First-principles data

| Crystal | Space group | Method | Remark | Highest phonon wavenumber at q = 0 (without LO–TO splitting) [cm⁻¹] |
|---|---|---|---|---|
| YScO3 (yttrium scandate) | Pnma | r²SCAN | without LO-TO splitting | 667 |
| GdTe (gadolinium monotelluride) | Fm-3m | r2SCAN+rVV10 | without LO-TO splitting | 155 |